| formula | space group | case | functional | remark | result |
|---|---|---|---|---|---|
| NbCaP2 | R-3m, rhombohedral | - | r²SCAN+SOC | - | energy of formation -1.09 eV/atom |
| NASICON-type AgZr2P3O12 | - | - | r2SCAN | - | strongest infrared line 1000 cm-1; strongest infrared line's intensity 9702 km/mol; total infrared intensity 21487 km/mol; highest polar longitudinal frequency 1240 cm-1 |
| NiPdYBaO5 | P4mm, tetragonal | 5 GPa | r2SCAN | - | lattice constant a 3.884 Å; lattice constant c 7.411 Å; density 7.002 g/cm³; mean distance to the nearest neighbour 2.079 Å; shortest distance from Ba to its first shell of neighbours 2.748 Å; longest distance from Ba to its first shell of neighbours 2.948 Å |
| IrTiBaO6 | P312, trigonal | at T = 600 K | r2SCAN | - | cubic forces at classical thermal displacements percent of harmonic 23; four phonon percent of heat carrying phonons scattering 17; tunnelling percent of conductivity 23 |
| In2Cu3PdZr2 | P-4m2, tetragonal | - | r2SCAN | - | shear modulus 50.9 GPa; Young's modulus 136 GPa; Poisson ratio 0.33; density 8.81 g/cm³; hydrostatic bulk modulus 135 GPa; universal anisotropy index 1.7 |
| UCdLi2S4 | P2/m, monoclinic | - | r2SCAN | - | site moments (U) 1.90 μB |
| RbSbS2 | P-1, triclinic | neutral Sb-site vacancy, Wyckoff 2i, x = 0.31, y = 0.42, z = 0.85, antimony-rich growth | r²SCAN+rVV10 | - | defect formation energy 2.44 eV |
| PaOI | R-3m, rhombohedral | - | r²SCAN+rVV10 | - | hole mass (in the ab plane) 11 m_e |
| GaInAu2Se4 | I-4, tetragonal | - | r²SCAN+rVV10 | has imaginary modes; may be too low, without LO-TO splitting | highest phonon frequency 245 cm-1 |
| L12 FeNi3 | Pm-3m | (111) surface, ending in FeNi3 over FeNi3 | r2SCAN | - | tensile surface stress averaged over directions 2.2 N/m |
| wurtzite GaN | - | C substitutional on Ga paired with a F substitutional on N | r2SCAN | - | transition level above valence band (+3/+2) 1.52 eV; transition level above valence band (+2/0) 2.29 eV |
| GaSc5Ge2 | I4/mcm, tetragonal | - | r2SCAN | - | permittivity at 633 nm (ε1) -0.30; permittivity at 633 nm (ε2) 13 |
| MoW3S3Se5 | P3m1, trigonal | 1.5 GPa | r²SCAN+rVV10 | - | volume 19.1 Å³/atom |
| Mo3Te2Se2S2 | P3m1 | - | r²SCAN + spin-orbit coupling | The undoped crystal's own electrons and holes change the coefficient by 10 μV/K or more up to 10²⁰ per cm³ at 300 K, up to 10²¹ at 600 K and up to 10²¹ at 900 K, and the second set's often at heavier doping and lower temperature too. Those values hang on the overlap, and on giving electrons and holes the same relaxation time. r2SCAN can close a real gap. HSE06 gives these bands no gap | undoped conductivity over relaxation time (a, 300 K) 11 ×10¹⁸ per Ω m s; undoped conductivity over relaxation time (a, 600 K) 15 ×10¹⁸ per Ω m s; undoped conductivity over relaxation time (a, 900 K) 19 ×10¹⁸ per Ω m s |
| PuMnLi2Se4 | P2/m, monoclinic | - | r2SCAN | - | net moment 1.12 μB/atom |
| Pd7In3 | C2/m | - | r2SCAN | - | energy of formation -0.54 eV/atom |
| Fe4YLa3O12 | Pm, monoclinic | - | r²SCAN+U | - | elastic constant (C11) 305 GPa; elastic constant (C12) 134 GPa; elastic constant (C13) 131 GPa; elastic constant (C22) 282 GPa; elastic constant (C23) 123 GPa; elastic constant (C33) 259 GPa |
| Au2SnS3 | Cmc21 | holes | r²SCAN + spin-orbit coupling | - | Seebeck coefficient at 600 K (doping 1e+18 per cm³) 582 μV/K; Seebeck coefficient at 600 K (doping 1e+19 per cm³) 385 μV/K; Seebeck coefficient at 600 K (doping 1e+20 per cm³) 198 μV/K; Seebeck coefficient at 600 K (doping 1e+21 per cm³) 69 μV/K |
| amorphous Si–Mg–O–N (30.3 at.% Si, 13 at.% Mg, 22.7 at.% O and 34 at.% N) | - | - | r²SCAN+rVV10 | a learned potential made the glass | harmonic heat capacity (500 K) 0.992 J/(g K); harmonic heat capacity (600 K) 1.06 J/(g K) |
| NbCu3Se3S | R3m, rhombohedral | - | r2SCAN | - | bulk over shear modulus 1.55; longitudinal sound speed 3.79 km/s; transverse sound speed 2.23 km/s; mean sound speed 2.47 km/s; Debye temperature 262 K; minimum lattice thermal conductivity 0.58 W/(m K) |
| RuHfI6 | P-31m, trigonal | +1.5% isotropic strain within the (0001) plane | rVV10 | without LO-TO splitting | top optical phonon 186 cm-1 |
| NiPd3Fe3Mn | Pmm2, orthorhombic | +2.4% isotropic strain within the (001) plane | r2SCAN | - | calculated band gap 0.00 eV |
| MoTl2F5 | C2/c, monoclinic | - | r²SCAN+U | - | distance to the next valence band of its spin 0.15 eV |
| rhombohedral LaOF | - | F-site vacancy | r²SCAN with HSE06 band edges | - | transition level above valence band (+1/0) 4.28 eV; transition level below conduction band (+1/0) 1.57 eV; transition level above valence band (0/-1) 5.30 eV; transition level below conduction band (0/-1) 0.56 eV |